Formula, Symmetry, Functional, Result
cubic IrFeNpU, "F-43m, no. 216", r²SCAN, "unsigned on-site spin magnetic moment (U, w/ SOC) 1.20 Bohr magnetons; unsigned on-site spin magnetic moment (Np, w/ SOC) 2.87 Bohr magnetons; unsigned on-site spin magnetic moment (Fe, w/ SOC) 2.63 Bohr magnetons; unsigned on-site spin magnetic moment (Ir, w/ SOC) 0.23 Bohr magnetons; total ms (with SOC) 1.95 μB per formula unit"
triclinic NpMnPbO5, "P-1, no. 2", r2SCAN+U, "unsigned on-site spin magnetic moment (Mn, w/ SOC) 3.98 Bohr magnetons; unsigned on-site spin magnetic moment (Np, w/ SOC) 1.06 Bohr magnetons; total ms (with SOC) 5.94 μB per formula unit"
monoclinic RuTlBr6, "C2/m, no. 12", r2SCAN+rVV10, "unsigned on-site spin magnetic moment (Ru, w/ SOC) 0.73 Bohr magnetons"
trigonal UTlNaCl6, "P-31c, no. 163", r2SCAN+U, "unsigned on-site spin magnetic moment (U, w/ SOC) 1.77 Bohr magnetons; total ms (with SOC) 1.90 μB per formula unit"
tetragonal Zn2Ir2CoFeNb2, "P-4m2, no. 115", r²SCAN, "unsigned on-site spin magnetic moment (Fe, w/ SOC) 2.49 Bohr magnetons; unsigned on-site spin magnetic moment (Co, w/ SOC) 1.58 Bohr magnetons; unsigned on-site spin magnetic moment (Ir, w/ SOC) 0.14 Bohr magnetons"
monoclinic VPbI4, "C2/m, no. 12", r2SCAN+U+rVV10, "unsigned on-site spin magnetic moment (V, w/ SOC) 2.72 Bohr magnetons; total ms (with SOC) 3.00 μB per formula unit"
monoclinic Pt8Ru2Ni, "C2/m, no. 12", r²SCAN, "unsigned on-site spin magnetic moment (Ni, w/ SOC) 1.03 Bohr magnetons; unsigned on-site spin magnetic moment (Ru, w/ SOC) 0.65 Bohr magnetons; unsigned on-site spin magnetic moment (Pt, w/ SOC) 0.14 Bohr magnetons; total ms (with SOC) 3.36 μB per formula unit"
BaFeNpO5, C2/c, r2SCAN+U, "unsigned on-site spin magnetic moment (Fe, w/ SOC) 3.32 Bohr magnetons; unsigned on-site spin magnetic moment (Np, w/ SOC) 1.03 Bohr magnetons; total ms (with SOC) 4.94 μB per formula unit"
tetragonal ZnAuTi2, "P4/mmm, no. 123", r²SCAN, "unsigned on-site spin magnetic moment (Ti, w/ SOC) 0.78 Bohr magnetons"
orthorhombic ULuCsS5, "Cmcm, no. 63", r2SCAN+rVV10, "unsigned on-site spin magnetic moment (U, w/ SOC) 1.79 Bohr magnetons"
tetragonal IrNi, "I41/amd, no. 141", r²SCAN, "unsigned on-site spin magnetic moment (Ni, w/ SOC) 0.01 Bohr magnetons"
monoclinic CrRaN3, "P21/m, no. 11", r²SCAN, "unsigned on-site spin magnetic moment (Cr, w/ SOC) 1.17 Bohr magnetons; unsigned on-site spin magnetic moment (N, w/ SOC) 0.13 Bohr magnetons; total ms (with SOC) 1.00 μB per formula unit"
SrPuCl6, R-3, r2SCAN+U, "unsigned on-site spin magnetic moment (Pu, w/ SOC) 3.68 Bohr magnetons; total ms (with SOC) 3.84 μB per formula unit"
Yb(SeO3)Cl, Pnma, r²SCAN, "unsigned on-site spin magnetic moment (Yb, w/ SOC) 0.85 Bohr magnetons"
Nb14VSn, P4/mmm, r²SCAN, "unsigned on-site spin magnetic moment (V, w/ SOC) 1.37 Bohr magnetons"
monoclinic GaIrNi, "Cm, no. 8", r²SCAN, "unsigned on-site spin magnetic moment (Ir, w/ SOC) 0.14 Bohr magnetons; total ms (with SOC) 0.54 μB per formula unit"
rhombohedral PaCmO4, "R-3m, no. 166", r²SCAN, Cm spin moment magnitude (with SOC) 6.29 Bohr magnetons
monoclinic MoBaTl2Cl8, "P2/m, no. 10", r2SCAN+U+rVV10, "unsigned on-site spin magnetic moment (Mo, w/ SOC) 1.54 Bohr magnetons"
trigonal WNaKBr6, "P-31c, no. 163", r2SCAN+U+rVV10, "unsigned on-site spin magnetic moment (W, w/ SOC) 1.37 Bohr magnetons; total ms (with SOC) 1.94 μB per formula unit"
monoclinic PuTlBr4, "C2/m, no. 12", r2SCAN+rVV10, "unsigned on-site spin magnetic moment (Pu, w/ SOC) 4.62 Bohr magnetons; total ms (with SOC) 4.85 μB per formula unit"
orthorhombic Co5PaP2, "Immm, no. 71", r²SCAN, "unsigned on-site spin magnetic moment (Pa, w/ SOC) 0.18 Bohr magnetons; unsigned on-site spin magnetic moment (Co, w/ SOC) 0.28 Bohr magnetons; total ms (with SOC) 0.91 μB per formula unit"
monoclinic NpRb2F7, "C2/c, no. 15", r²SCAN, "unsigned on-site spin magnetic moment (Np, w/ SOC) 1.65 Bohr magnetons; total ms (with SOC) 1.87 μB per formula unit"
Cs3CmF6, P21/c, r²SCAN, Cm spin moment magnitude (with SOC) 6.19 Bohr magnetons; total ms (with SOC) 6.84 μB per formula unit
orthorhombic NpSr2CsO5, "Immm, no. 71", r2SCAN+U, "unsigned on-site spin magnetic moment (Np, w/ SOC) 1.72 Bohr magnetons"
orthorhombic TiLiRb2Sb2, "Ibam, no. 72", r2SCAN+rVV10, "unsigned on-site spin magnetic moment (Ti, w/ SOC) 0.97 Bohr magnetons"
rhombohedral PtSr3KO6, "R-3c, no. 167", r²SCAN, "unsigned on-site spin magnetic moment (Pt, w/ SOC) 0.24 Bohr magnetons; total ms (with SOC) 0.74 μB per formula unit"
triclinic VSn2CsF8, "P-1, no. 2", r2SCAN+U, "unsigned on-site spin magnetic moment (V, w/ SOC) 1.54 Bohr magnetons; total ms (with SOC) 2.00 μB per formula unit"
orthorhombic NpLi2O4, "Pnma, no. 62", r²SCAN, "unsigned on-site spin magnetic moment (Np, w/ SOC) 0.85 Bohr magnetons"
tetragonal AuMn4Zr5, "P4/mmm, no. 123", r²SCAN, "unsigned on-site spin magnetic moment (Mn, w/ SOC) 3.71 Bohr magnetons"
Li3CmS3, R-3, r²SCAN, Cm spin moment magnitude (with SOC) 6.51 Bohr magnetons
tetragonal Co2TaSc, "P4/mmm, no. 123", r²SCAN, "unsigned on-site spin magnetic moment (Sc, w/ SOC) 0.20 Bohr magnetons; unsigned on-site spin magnetic moment (Co, w/ SOC) 1.40 Bohr magnetons; total ms (with SOC) 2.03 μB per formula unit"
monoclinic AuPd2, "C2/c, no. 15", r²SCAN, "unsigned on-site spin magnetic moment (Pd, w/ SOC) 0.13 Bohr magnetons; total ms (with SOC) 0.27 μB per formula unit"